DFT results

crystal; symmetry; theory; mean distance d_avg of the 4 nearest atoms from the Au site [Å]
NiAuBaF6; C2; DFT (PBEsol); 2.145